DFT results

formula & space group & method & volume of the conventional unit cell [Å³] & number of formula units Z \\
\hline
NiPt6Cu2 & Fmmm & r2SCAN & 504.0 & 4 \\
Si2W3 & P4/mbm, #127 & r2SCAN & 142.7 & 2 \\